{"compound": "Cs2Er2PaS6", "space_group": "No. 12", "method": "r2SCAN+rVV10", "remark": "4f levels left out", "energy above hull [meV/atom]": 0.0, "density [g/cm³]": 5.01, "net moment without 4f moments [μB per formula unit]": 1, "formation energy with spin-orbit coupling [eV/atom]": -2.100}